Simulation summary

C6H5NO5S in No. 2 / r2SCAN + spin-orbit coupling / valence-band spin splitting 0.00 meV / k-linear spin-splitting coefficient of the valence band 0.00 eV Å / spin splitting ΔCB 0.00 meV / spin-splitting strength α in the conduction band 0.00 eV Å
SrP2TeO8 in No. 14 / r2SCAN + spin-orbit coupling / valence-band spin splitting 0.00 meV / k-linear spin-splitting coefficient of the valence band 0.00 eV Å / spin splitting ΔCB 0.00 meV / spin-splitting strength α in the conduction band 0.00 eV Å
Mg2TeS in R3m / r2SCAN + spin-orbit coupling / valence-band spin splitting 0.00 meV / spin splitting ΔCB 0.00 meV
MgGa2SnN4 in No. 121 / r2SCAN + spin-orbit coupling / valence-band spin splitting 0.00 meV / spin splitting ΔCB 0.00 meV